Calculations on Ag3(AsF6)F6 (P-1) with DFT-r2SCAN (remark: may be too low, without LO-TO splitting) yield a highest phonon frequency ω_max of 722 cm-1.
With DFT-r2SCAN, we obtain for Ca3Pt2Ge3 (Cmcm) an unscreened free-electron (Drude) plasma energy of 3.52 eV, a minimum Drude plasma frequency over polarization directions of 2.46 eV, an energy of the lowest plasmon mode of 13.93 eV, a solar absorptivity of the opaque material of 49 %, a daylight transmittance of a 10 nm film of 33 % and a bandwidth of hyperbolic dispersion of 0.00 eV.
Calculations on C5H7CdCl2NO2 (P212121) with r2SCAN+rVV10 yield an electron effective mass along the b axis of 14 m0, a me*[100] of 18 m0 and an electron effective mass along c of 41 m0.
Calculations on the (100) surface of Sr3As4 (Fdd2) with DFT-r2SCAN (remark: perhaps lowered by a distortion) yield a specific surface energy of 0.6 J/m2.
With HSE12s, we obtain for NpNi2Ge2 (I4/mmm) (remark: not the ground state) an atomic volume of 16 A^3/atom.
Calculations on a Li-on-Ca substitution (Li_Ca) in Ca2SnO4 (calcium orthostannate) (Imma) (4e site (0, 0.25, 0.61)) with r2SCAN with HSE06 band edges (remark: further charges may be stable) yield a number of unpaired electrons per defect of charge 0 of 1 and a number of unpaired electrons per defect of charge -1 of 0.00.
Calculations on In2NpBr4Cl2 (C2/m) with r2SCAN+U yield a Np-projected spin moment magnitude from a calculation with spin-orbit coupling of 2.75 μ_B and a net spin magnetisation including spin-orbit coupling of 2.88 μB per formula unit.
Calculations on Fe2O(CO3)2 (C2/c) with r2SCAN+U+rVV10 yield a net magnetic moment μ of 0.0 μ_B/atom.
With SevenNet-0+D3(BJ) (machine-learned potential), we obtain for AgHg2GaS2Se2 (Cm) an E_form of -0.3 eV per atom.
With DFT-r2SCAN, we obtain for Cs2TlZrOF5 (I4mm) an electron band mass of 1.30 m0.
With r2SCAN+rVV10, we obtain for Ag(111) on Ti-ended Ti2AlC(0001) (211 MAX structure) a work of separation (WoS) of 3.39 J/m2, a work of adhesion (capped at twice the metal surface energy) of 2.48 J/m2, a wetting angle of 0 ° and a vertical distance across the interface of 2.42 Å.
Calculations on TaZn2Ga4 (I4/mmm) with DFT-r2SCAN yield a magnitude of the Zn quadrupole coupling constant of 15.6 MHz, a highest NQR transition frequency for Zn of 4.46 MHz, a gallium electric field gradient (Vzz) of -9.00 ×10²¹ V/m², a ηQ(Ga) of 0.34, a magnitude of the Ga quadrupole coupling constant of 37.2 MHz and a highest NQR transition frequency for Ga of 19.0 MHz.
Calculations on NbFeNiRu (Pmmm) with DFT-r2SCAN yield a product of resistivity and electron mean free path along the least favourable axis of 12.6 ×10⁻¹⁶ Ω m² and a spin polarization of the current of -40 %.
Calculations on TaWCr2 (Fm-3m) with DFT-r2SCAN yield an ε2 at 0.5 eV excluding the intraband (Drude) term of 47, an ε2 at 0.75 eV excluding the intraband (Drude) term of 43, an ε2 at 1 eV excluding the intraband (Drude) term of 42, an ε2 at 1.25 eV excluding the intraband (Drude) term of 26, an ε2 at 1.5 eV excluding the intraband (Drude) term of 23 and an ε2 at 2 eV excluding the intraband (Drude) term of 27.
With r2SCAN+rVV10, we obtain for InCrTe4 (C2/m) a M_tot (monolayer) of 2.45 μB per formula unit, a layer thickness between outermost atomic planes of 3.65 Å, an interlayer d-spacing of the bulk of 5.64 Å and a shortest interlayer contact distance d_min of 3.30 Å.
Calculations on DyIr2Si2 (I4/mmm) with DFT-r2SCAN yield a C_abs/V of a small sphere in water (400–700 nm) of 18 μm²/μm³ and a C_abs/V of a small sphere in water (700–1350 nm) of 5.3 μm²/μm³.